Calculated properties

Formula & Symmetry & Functional & Remark & Result \\
\hline
orthorhombic Sc$_{5}$AsS$_{4}$ & Immm & r²SCAN+rVV10 & - & cell volume (20 atoms) 361.6 Å³; volume per atom 18.08 Å³ \\
TiOS & P213 & DFT-PBEsol & - & cell volume (Z = 4) 155.2 Å³ \\
cubic Sc$_{2}$RuAl & Fm$\bar{3}$m & DFT-PBE & - & cell volume 286.2 Å³; number of formula units Z 4; volume per atom 17.89 Å³ \\
orthorhombic Zn$_{4}$InPbSi$_{2}$As$_{8}$ & Amm2 & GAM & - & cell volume 813.7 Å³; number of atoms in the cell 32 \\
Tl2Ga2Te3 & C2/m & r²SCAN+rVV10 & - & cell volume (Z = 4) 909.7 Å³; volume per atom 32.49 Å³ \\
monoclinic Sn$_{2}$MoO$_{4}$ & P2$_{1}$/c & HSE06+D3 & - & cell volume (56 atoms) 835.5 Å³ \\
Pb2MnReO6 & Fm-3m & DFT-PBEsol & doubtful & cell volume (Z = 4) 487.8 Å³ \\
Pd6AuAl & P4/mmm & DFT-r2SCAN & - & cell volume (8 atoms) 120.1 Å³; volume per atom 15.01 Å³ \\